formula  space group  functional  result
CaO6PbZr2  Amm2  SevenNet-0 (machine-learned potential)  volume of the conventional unit cell (Z = 2) 290.6 Å³
CuCdGaS3  Cm  DFT-HSE06  volume of the conventional unit cell 251.7 Å³; number of formula units Z 2
La3CoSn  Pm-3m  DFT-HSE06  conventional cell volume 147.0 Å³; number of atoms in the cell 5
AsV  Cmcm  DFT-r2SCAN  unit cell volume 130.9 Å³; number of formula units Z 4; volume per atom 16.36 Å³
S10SnTi4  C2/m  rev-vdW-DF2  unit-cell volume 596.2 Å³; number of formula units Z 2
BiInTi6  Pm-3  DFT-PBEsol  unit cell volume 141.6 Å³; number of atoms in the cell 8
Ga3GeSe2  Immm  DFT-r2SCAN  conventional cell volume 239.3 Å³; number of formula units Z 2
Ga4TeSe3  Pm  SevenNet-0+D3(BJ) (machine-learned potential)  unit cell volume 207.5 Å³; number of formula units Z 1; volume per atom 25.93 Å³
AlCrN5Sc3  Cm  DFT-r2SCAN  unit cell volume 3411 Å³; number of formula units Z 32
InTe  R3m  r²SCAN+D3(BJ)  volume of the unit cell (hexagonal axes, Z = 6) 431.5 Å³; volume per atom 35.96 Å³
CuGaLa2Si  C2/m  DFT-r2SCAN  unit cell volume 465.2 Å³; number of formula units Z 4
Ge2SSe  Pmc21  r²SCAN+rVV10  cell volume V 179.0 Å³; number of formula units Z 2; volume per atom 22.38 Å³
Cd2InNaSSe3  Cm  DFT-r2SCAN  volume of the conventional unit cell (Z = 2) 458.6 Å³
Ba2CsO5Ta  Immm  MACE-MPA-0 (machine-learned potential)  conventional cell volume 342.9 Å³; number of atoms in the cell 18
Ga4SnSb2Se  I-42m  DFT-PBEsol  unit cell volume (16 atoms) 441.5 Å³
CoCu3Fe2O6  C2/m  PBE+U  unit cell volume 251.8 Å³; number of atoms in the cell 24; volume per atom 10.49 Å³
Rh3SbTe5  P63/mmc  r²SCAN+rVV10  volume of the unit cell 482.8 Å³; number of formula units Z 2
FeTa2S6  Cm  r²SCAN+rVV10  unit-cell volume 330.7 Å³; number of formula units Z 2
Hf2TaVGe2  Immm  DFT-r2SCAN  conventional cell volume (Z = 2) 207.0 Å³
CoAs  P63/mmc  DFT (LDA)  unit cell volume (4 atoms) 51.90 Å³
BCN  Amm2  DFT-r2SCAN  cell volume 222.5 Å³; number of formula units Z 8
Co3CuTaW  R3m  DFT-HSE06  cell volume V (hexagonal axes, Z = 3) 236.6 Å³
PbSeTeZn  Cc  DFT (LDA)  conventional cell volume (Z = 4) 441.2 Å³
Ti2FePtSb2  I-42d  MACE-MPA-0 (machine-learned potential)  unit cell volume 435.1 Å³; number of formula units Z 4